Formula	Symmetry	System	Functional	Remark	Result
h-magnesium oxide	-	+0.75% biaxial strain in the (11-20) plane	MACE-MPA-0 (machine-learned potential)	-	energy relative to the unstrained cell 0.657 meV/atom; mean in-plane stress, positive in tension 1.252 GPa
KNaPb2Br6	R3	+1.6% uniaxial strain along [1-100]	GGA-PBEsol	-	energy relative to the unstrained cell 0.341 meV/atom; uniaxial stress, positive in tension 0.196 GPa
silica	I-42d, tetragonal	+2% uniaxial strain along [110]	BKS (force field)	doubtful	energy relative to the unstrained cell 1.743 meV/atom; uniaxial stress, positive in tension 1.700 GPa
ordered Ba1.5Ca0.5Ag2SeTeF2	I4mm, tetragonal	+0.8% biaxial strain in the (001) plane	GGA-PBEsol	-	energy relative to the unstrained cell 0.489 meV/atom; mean in-plane stress, positive in tension 0.439 GPa
ZnTe	F-43m	+0.75% biaxial strain in the (111) plane	r2SCAN meta-GGA	-	energy relative to the unstrained cell 0.979 meV/atom; mean in-plane stress, positive in tension 0.777 GPa
BaTiO3	Amm2	+1.5% shear strain between [001] and [010]	GGA-PBEsol	-	energy relative to the unstrained cell 0.198 meV/atom; shear stress 0.355 GPa
CoNi2Pd	P4/mmm, tetragonal	+2% biaxial strain in the (001) plane, other dimensions held	EAM (force field)	-	energy relative to the unstrained cell 9.590 meV/atom; mean in-plane stress, positive in tension 5.985 GPa
Al3NAs2	I-4m2	+4.5% biaxial strain in the (001) plane, other dimensions held	r2SCAN meta-GGA	-	energy relative to the unstrained cell 49.67 meV/atom; mean in-plane stress, positive in tension 9.123 GPa
rocksalt barium oxide	Fm-3m, cubic	+2.4% uniaxial strain along [001], other dimensions held	r2SCAN meta-GGA	-	energy relative to the unstrained cell 4.594 meV/atom; uniaxial stress, positive in tension 2.725 GPa
HfNi7	P-6m2, hexagonal	+3.6% shear strain between [1-100] and [0001]	MACE-MPA-0 (machine-learned potential)	-	energy relative to the unstrained cell 2.657 meV/atom; shear stress 1.963 GPa
Mg2CdHg4S7	R3m, rhombohedral	+1.5% biaxial strain in the (0001) plane	r²SCAN-L	-	energy relative to the unstrained cell 2.820 meV/atom; mean in-plane stress, positive in tension 1.336 GPa
rutile tin dioxide	-	+1.2% biaxial strain in the (110) plane	PET-OMAD-S (machine-learned potential)	-	energy relative to the unstrained cell 5.119 meV/atom; mean in-plane stress, positive in tension 5.484 GPa
BaScLiSSe2	Cmcm, orthorhombic	+2% biaxial strain in the (100) plane, other dimensions held	r2SCAN meta-GGA	-	energy relative to the unstrained cell 7.101 meV/atom; mean in-plane stress, positive in tension 2.305 GPa
Cu2ScAlSe4	I-42m, tetragonal	+0.5% biaxial strain in the (001) plane	vdW-DF3-opt1	-	energy relative to the unstrained cell 0.181 meV/atom; mean in-plane stress, positive in tension 0.328 GPa
indium nitride	F-43m, cubic	-1.6% biaxial strain in the (001) plane	PET-OMat-S+D3(BJ) (machine-learned potential)	-	energy relative to the unstrained cell 3.694 meV/atom; mean in-plane stress, positive in tension -2.378 GPa
LiVTe2	P63/mmc	-1% biaxial strain in the (0001) plane	MS2	-	energy relative to the unstrained cell 1.684 meV/atom; mean in-plane stress, positive in tension -1.204 GPa
Mg5ZnS2Te4	P3m1, trigonal	-1.2% biaxial strain in the (0001) plane	r2SCAN meta-GGA	-	energy relative to the unstrained cell 2.223 meV/atom; mean in-plane stress, positive in tension -1.039 GPa
SrPd4O8	R-3m, rhombohedral	-3% biaxial strain in the (0001) plane	PET-MAD-S 1.6 (machine-learned potential)	-	energy relative to the unstrained cell 22.64 meV/atom; mean in-plane stress, positive in tension -8.416 GPa
ordered BaSn0.5Ge0.5	Amm2, orthorhombic	+2.25% biaxial strain in the (001) plane, other dimensions held	MACE-MPA-0 (machine-learned potential)	-	energy relative to the unstrained cell 8.953 meV/atom; mean in-plane stress, positive in tension 1.645 GPa
ordered Hf0.5Zr0.5Se1.75Te0.25	Pm, monoclinic	-1.5% uniaxial strain along [100]	BEEF-vdW	-	energy relative to the unstrained cell 1.827 meV/atom; uniaxial stress, positive in tension -1.338 GPa
Pd2Co3Pt2Ni	I-4m2, tetragonal	+0.75% biaxial strain in the (100) plane	PET-OMat-S (machine-learned potential)	-	energy relative to the unstrained cell 1.074 meV/atom; mean in-plane stress, positive in tension 1.675 GPa
KClF6	R-3, rhombohedral	+1.5% uniaxial strain along [11-20]	GGA-PBEsol	-	energy relative to the unstrained cell 0.131 meV/atom; uniaxial stress, positive in tension 0.208 GPa
TaAsP	P2/c	-1.6% uniaxial strain along [010]	r2SCAN meta-GGA	-	energy relative to the unstrained cell 3.535 meV/atom; uniaxial stress, positive in tension -4.121 GPa
Ag2CdSiS3Te	Cm, monoclinic	+0.8% biaxial strain in the (001) plane	PET-MAD-S 1.6 (machine-learned potential)	-	energy relative to the unstrained cell 0.471 meV/atom; mean in-plane stress, positive in tension 0.409 GPa